Simulation summary

ordered Ta0.25Nb0.75As0.5P0.5 (space group Cm)
functional: DFT (PBE)
DOS near EF (about ±0.2 eV): 0.166 states/eV per atom

SnTe (space group R-3m), on the lattice of GeTe
functional: DFT (PBE)
remark: doubtful
DOS near EF (about ±0.2 eV): 0.081 states/eV per atom

hcp Zn, under 15 GPa
functional: r2SCAN meta-GGA
DOS near EF (about ±0.2 eV): 0.156 states/eV per atom
mean carrier speed at the Fermi energy: 15.33 10⁵ m/s
ħω_p (directional average): 9.670 eV
bare in-plane plasma frequency ωp,ab: 8.438 eV
ħω_p,c: 11.75 eV
ρ0λ averaged over transport directions: 8.873 10⁻¹⁶ Ω m²
lab value: Zn (P63/mmc) at ambient pressure: plasma energy = 10.01 eV, plasma energy = 10 eV

rock-salt LaP (space group Fm-3m), at 4 GPa
functional: DFT-LDA
remark: doubtful
DOS near EF (about ±0.2 eV): 0.131 states/eV per atom

hexagonal ReB2, under 12 GPa
functional: DFT (PBEsol)
DOS near EF (about ±0.2 eV): 0.206 states/eV per atom
ħω_p (directional average): 6.320 eV
bare in-plane plasma frequency ωp,ab: 4.694 eV
ħω_p,c: 8.704 eV
ρ0λ averaged over transport directions: 10.44 10⁻¹⁶ Ω m²
ab-plane ρ × λ: 16.70 10⁻¹⁶ Ω m²

L10 PtZn
functional: r2SCAN meta-GGA
DOS near EF (about ±0.2 eV): 0.206 states/eV per atom
mean carrier speed at the Fermi energy: 11.84 10⁵ m/s

LiRhIn2 (space group Fm-3m)
functional: r2SCAN meta-GGA
DOS near EF (about ±0.2 eV): 0.343 states/eV per atom
mean carrier speed at the Fermi energy: 9.671 10⁵ m/s

NiRu (space group P4/mmm)
functional: DFT (PBEsol)
DOS near EF (about ±0.2 eV): 1.368 states/eV per atom
mean carrier speed at the Fermi energy: 3.692 10⁵ m/s
ħω_p (directional average): 7.514 eV
bare in-plane plasma frequency ωp,ab: 7.703 eV
ħω_p,c: 7.123 eV
ρ0λ averaged over transport directions: 4.335 10⁻¹⁶ Ω m²

CsCl-type CaTl
functional: r2SCAN meta-GGA
DOS near EF (about ±0.2 eV): 0.436 states/eV per atom
mean carrier speed at the Fermi energy: 10.26 10⁵ m/s

HfNbCSi (space group P4/mmm)
functional: r2SCAN meta-GGA
DOS near EF (about ±0.2 eV): 0.422 states/eV per atom
mean carrier speed at the Fermi energy: 5.245 10⁵ m/s

hexagonal close-packed Mg
functional: PW91
DOS near EF (about ±0.2 eV): 0.423 states/eV per atom

HfZrC2 (space group P-6m2)
functional: DFT-LDA
DOS near EF (about ±0.2 eV): 0.097 states/eV per atom